DFT results

Compound, Theory, Remark, Result
melt-quenched amorphous 68.4SiO2·31.6Al2O3, r2SCAN with HSE06's shift, a learned potential made the glass, calculated Tauc gap 6.23 eV; refractive index at 633 nm 1.548
amorphous Ge35As24Se41, r2SCAN with HSE06's shift, "a learned potential made the glass; this method failed a lab check: Tauc gap, between like materials", calculated Tauc gap 1.145 eV
melt-quenched amorphous Ge44Si13Te13S30, r2SCAN with HSE06's shift, "a learned potential made the glass; this method failed a lab check: Tauc gap, between like materials", calculated Tauc gap 0.793 eV
melt-quenched amorphous Ge32Se68, r2SCAN with HSE06's shift, "a learned potential made the glass; this method failed a lab check: Tauc gap, between like materials", calculated Tauc gap 1.360 eV
melt-quenched amorphous (HfO2)0.53(ZrO2)0.47, r2SCAN with HSE06's shift, a learned potential made the glass, calculated Tauc gap 5.161 eV; refractive index at 633 nm 2.145
melt-quenched amorphous As22Sb34Se44, r2SCAN with HSE06's shift, "a learned potential made the glass; this method failed a lab check: Tauc gap, between like materials", calculated Tauc gap 1.039 eV
melt-quenched amorphous 82.6SiO2·4.3Al2O3·4.3B2O3·8.7MgO, r2SCAN with HSE06's shift, a learned potential made the glass, calculated Tauc gap 7.099 eV; refractive index at 633 nm 1.476
melt-quenched amorphous 84HfO2·10.5La2O3·5.5SiO2, r2SCAN with HSE06's shift, a learned potential made the glass, calculated Tauc gap 5.610 eV; refractive index at 633 nm 2.079
melt-quenched amorphous 52.8Ta2O5·32.4La2O3·14.8TiO2, r2SCAN with HSE06's shift, a learned potential made the glass, calculated Tauc gap 4.819 eV; refractive index at 633 nm 2.093
amorphous Si60B23Al17 oxynitride with 35% N, r2SCAN with HSE06's shift, a learned potential made the glass, calculated Tauc gap 5.477 eV; refractive index at 633 nm 1.682
melt-quenched amorphous Ga25Ge20As24Se31, r2SCAN with HSE06's shift, "a learned potential made the glass; this method failed a lab check: Tauc gap, between like materials", calculated Tauc gap 0.906 eV